- Ba$_3$Ru$_2$OsO$_9$ (R$\bar{3}$m): r²SCAN O 2p PDOS per atom integrated over occupied states 5.0, O 2p-band center vs. E$_F$ (occupied states) -4.69 eV
- ordered Mg$_{1.5}$Zn$_{3.5}$Ga (R$\bar{3}$m): r²SCAN Zn 3d PDOS per atom integrated over occupied states 10, Zn 3d-band center vs. E$_F$ (occupied states) -8.10 eV, Ga 4s PDOS per atom integrated over occupied states 1.5, Ga 4s-band center vs. E$_F$ (occupied states) -6.75 eV, Ga 4p PDOS per atom integrated over occupied states 3.2, Ga 4p-band center vs. E$_F$ (occupied states) -4.12 eV
- V$_2$FeCo$_9$ (P4/mmm): r²SCAN V 3d PDOS per atom integrated over occupied states 3.9, V 3d-band center vs. E$_F$ (occupied states) -2.85 eV, Fe 3d PDOS per atom integrated over occupied states 6.7, Fe 3d-band center vs. E$_F$ (occupied states) -3.13 eV, Co 3d PDOS per atom integrated over occupied states 7.8, Co 3d-band center vs. E$_F$ (occupied states) -2.61 eV
- BiHgF$_5$ (C2/c): r²SCAN F 2p PDOS per atom integrated over occupied states 5.7, mean energy of the filled fluorine 2p states measured from the valence band edge -2.46 eV